First-principles data

DFT-r2SCAN predicts that a single antimony impurity atom in kotulskite (PdTe) (remark: it replaces Te) has an E$_{sol}$ at the solubility limit of -0.03 eV and a ΔV on adding the solute of -1.8 Å³ per solute atom.